Computed values

[HSE] LaYTa2O8 (I-4, #82): cell volume V (24 atoms) = 316.7 Å³
[SCAN] KNaGeF6 (F-43m, #216): unit cell volume = 522.1 Å³, number of formula units Z = 4, volume per atom = 14.50 Å³
[PET-OMat-S (machine-learned potential)] TaRhNi2 (P4/mmm): volume of the conventional unit cell (4 atoms) = 52.83 Å³, volume per atom = 13.21 Å³
[r2SCAN+rVV10+SOC] CCl3F3Pb (C2/m, #12): unit cell volume (32 atoms) = 739.5 Å³